Simulation summary

| formula | symmetry | theory | real relative permittivity (n² − k²) at 633 nm | imaginary part of the dielectric constant at a wavelength of 633 nm |
|---|---|---|---|---|
| rhombohedral Ba$_{2}$MgAu$_{6}$Si | No. 166 | r2SCAN | -5.7 | 11 |
| tetragonal Ca$_{2}$IrCdN | No. 123 | r2SCAN | -7.8 | 12 |
| monoclinic PdPtTe$_{4}$ | No. 10 | r2SCAN+rVV10 | -16 | 28 |
| trigonal NiAuGe$_{2}$ | No. 164 | r2SCAN | -9.1 | 22 |